Calculated properties

TcSr2O4 [I4/mmm, #139]
functional: DFT (r2SCAN)
mean atomic volume: 13.9 Å3/atom

Hf8V3CrIr4 [Pm-3m]
functional: PET-OMat-S (machine-learned potential)
polycrystalline longitudinal sound velocity: 4.231 km/s
polycrystalline shear wave velocity: 2.132 km/s
elastic-constant Debye temperature TD: 275.6 K

MnF4 [I41/a], at 300 K
functional: r2SCAN+U
median free path ℓ of the phonons that carry heat: 24 nm
median heat-carrier speed: 2.2 km/s
median lifetime of heat-carrying phonons: 8.8 ps

Pt2Mg5Y [Immm, #71]
functional: DFT (r2SCAN)
absorption cross section per particle volume (C_abs/V) for a small sphere immersed in water, 400 to 700 nm: 23 μm²/μm³
absorption cross section per particle volume (C_abs/V) for a small sphere immersed in water, 700 to 1350 nm: 3.8 μm²/μm³